[DFT (r2SCAN)] Au5Zn (C2/m): conventional cell volume = 812.6 Å³, number of formula units Z = 8
[DFT-PBEsol] trigonal FeCoPd (P3m1): unit cell volume (3 atoms) = 37.02 Å³
[DFT-PBE] trigonal Ca₇Ni₁₁In₂ (P3̄m1): unit-cell volume (20 atoms) = 354.4 Å³
[DFT-PBEsol] zinc-blende BeS: conventional cell volume (8 atoms) = 113.4 Å³
[HISS] AcLuS3 (Cmcm): volume of the conventional unit cell = 494.2 Å³, number of formula units Z = 4
[DFT (LDA)] orthorhombic SrZn₂O₃ (Immm): unit cell volume (12 atoms) = 142.0 Å³
[DFT (r2SCAN)] VMnAl (I4mm): conventional cell volume (Z = 2) = 75.64 Å³
[DFT (LDA)] cubic Li₂PtBr₆ (Fm3̄m): unit cell volume (Z = 4) = 947.0 Å³, volume per atom = 26.31 Å³
[DFT (r2SCAN)] orthorhombic TaFeSi (Pnma): cell volume V = 163.3 Å³, number of atoms in the cell = 12
[DFT (r2SCAN)] orthorhombic Ag₂Zn₂O₅ (Pna2₁): volume of the unit cell = 419.8 Å³, number of atoms in the cell = 36, volume per atom = 11.66 Å³
[rVV10] PbHgS2 (P-6m2): unit cell volume = 264.0 Å³, number of formula units Z = 2
[MACE-MPA-0 (machine-learned potential)] rhombohedral PNi₂GaO₆ (R3): unit cell volume (hexagonal axes, 30 atoms) = 279.1 Å³, volume per atom = 9.304 Å³
[DFT (r2SCAN)] monoclinic SrY₂Se₄ (P2/m): volume of the unit cell (Z = 1) = 212.9 Å³
[AM05] monoclinic Cs₂ScBiTe₄ (P2/m): volume of the unit cell = 302.8 Å³, number of formula units Z = 1
[r²SCAN+rVV10] BiOS (P-1): cell volume (48 atoms) = 935.5 Å³
[DFT (r2SCAN)] orthorhombic WPt₃ (Pmmn): cell volume V (8 atoms) = 121.8 Å³